First-principles data

crystal	symmetry	case	theory	remark	result
SrAg2Pt	Cmcm, no. 63	-	DFT (r2SCAN)	-	density of states within about 0.2 eV of the Fermi energy 0.306 states/eV per atom
PtCoGeSi	P4mm, no. 99	-	rSCAN	-	density of states within about 0.2 eV of the Fermi energy 0.584 states/eV per atom; avg. Fermi velocity v_F 3.282 10⁵ m/s
Au5InSb	P4/mmm, no. 123	-	optB86b-vdW	-	density of states within about 0.2 eV of the Fermi energy 0.328 states/eV per atom
MnCo2AgN	P4/mmm, no. 123	-	DFT (LDA)	-	density of states within about 0.2 eV of the Fermi energy 1.022 states/eV per atom; spin polarization near E_F -27.24 %; largest atomic spin magnetic moment 1.942 μB
Ti2SnS3Se3	P3m1	-1.5% uniaxial strain along [1-100], other dimensions held	BEEF-vdW	-	density of states within about 0.2 eV of the Fermi energy 0.195 states/eV per atom; strain energy 2.085 meV per atom; uniaxial tensile stress (negative in compression) -1.633 GPa
Sc4Au2CuGa	R-3m, no. 166	(11-20) surface plane, 7.0 Å thick	DFT (r2SCAN)	-	density of states within about 0.2 eV of the Fermi energy 0.684 states/eV per atom
Sc2Zr2Ag	I4/mmm, no. 139	-	hybrid DFT (HSE06)	-	density of states within about 0.2 eV of the Fermi energy 1.032 states/eV per atom
Zr2MoSe3Te3	P3m1, no. 156	-	DFT-PBEsol	-	density of states within about 0.2 eV of the Fermi energy 0.356 states/eV per atom
AgCuZnGeTe4	I-4, no. 82	+1.5% (001) biaxial strain	DFT-PBEsol	-	density of states within about 0.2 eV of the Fermi energy 0.126 states/eV per atom; strain energy 2.035 meV per atom; average in-plane stress (tensile positive) 0.757 GPa
GaAl2N2P	P3m1, no. 156	-	DFT (LDA)	-	density of states within about 0.2 eV of the Fermi energy 0.089 states/eV per atom
Ba2OsP2	I4/mmm, no. 139	under 1 GPa pressure	DFT-PBEsol	-	density of states within about 0.2 eV of the Fermi energy 0.474 states/eV per atom; spin polarization near E_F -33.17 %; largest atomic spin magnetic moment 0.263 μB
TiMo	Fd-3m	-	DFT (r2SCAN)	-	density of states within about 0.2 eV of the Fermi energy 1.507 states/eV per atom; G_VRH 48.11 GPa; VRH Young's modulus 132.8 GPa; elastic stiffness coefficient c11 262.7 GPa; elastic stiffness coefficient c12 145.4 GPa; elastic stiffness coefficient c44 42.14 GPa
Sc4Rh2AuCu	R-3m	-	rev-vdW-DF2	-	density of states within about 0.2 eV of the Fermi energy 0.618 states/eV per atom
TiMoGe2Si2	Amm2, no. 38	-	DFT (LDA)	-	density of states within about 0.2 eV of the Fermi energy 0.429 states/eV per atom
CdO	Pm-3m, no. 221	-	DFT-PBEsol	-	density of states within about 0.2 eV of the Fermi energy 0.293 states/eV per atom; avg. Fermi velocity v_F 1.593 10⁵ m/s; ΔE relative to the WZ phase 321.3 meV per atom
LaCoBN	P4/nmm	(100) surface, 16.6 Å film	DFT (r2SCAN)	-	density of states within about 0.2 eV of the Fermi energy 0.230 states/eV per atom
Ag2TiN2	P-3m1, no. 164	-	WC	-	density of states within about 0.2 eV of the Fermi energy 0.246 states/eV per atom
V5Ge	Cmmm, no. 65	+1.5% (100) biaxial strain	SCAN	-	density of states within about 0.2 eV of the Fermi energy 0.869 states/eV per atom
NbRuPd	P6_3/mmc, no. 194	-	WC	-	density of states within about 0.2 eV of the Fermi energy 0.705 states/eV per atom
Au2GaPb2	Cmc2_1, no. 36	-2.25% [100] uniaxial strain	DFT (r2SCAN)	-	density of states within about 0.2 eV of the Fermi energy 0.280 states/eV per atom; strain energy 2.122 meV per atom; uniaxial tensile stress (negative in compression) -1.034 GPa
Zr2PdSi2	C2/m, no. 12	-	DFT (r2SCAN)	-	density of states within about 0.2 eV of the Fermi energy 0.411 states/eV per atom
Sc4HfAg	P4/mmm	-	WC	-	density of states within about 0.2 eV of the Fermi energy 1.539 states/eV per atom
Lu2ZnSi	P4/mmm	-	DFT-PBEsol	doubtful	density of states within about 0.2 eV of the Fermi energy 0.459 states/eV per atom
ScRuRh2B	P4/mmm, no. 123	-	OFR2	-	density of states within about 0.2 eV of the Fermi energy 0.503 states/eV per atom